DFT results

1. intermetallic Lu5In3 (P6_3/mcm): r2SCAN total spin moment 0.00 μB per formula unit
2. CuAl4As3TeSe (Imm2): r2SCAN total moment μ_tot 0.00 μB per formula unit
3. LiVO3 (R3c): PBE magnetic moment per formula unit 0.00 μB
4. CeTm2O4 (cerium thulium oxide) (I4/mmm): r2SCAN+U (remark: 4f moments left out; the magnetic order is undecided) net magnetic moment 1.37 μB per formula unit